chromium monoarsenide (space group I4_1md, #109) was studied in MS1 (remark: another spin order may be lower), where its total spin moment per formula unit equals 3.0 μB.
Nb5In2 (space group I4/mmm, #139) was studied in r2SCAN, where its net magnetic moment equals 0.00 μB per formula unit.
Within r2SCAN+U, CrV2O4 (space group I4_1/amd, #141) is found to have a net moment per formula unit of 8.00 μB.
Hg2TeS (space group I-42d, #122) was studied in r2SCAN, where its magnetic moment equals 0.00 μB per formula unit.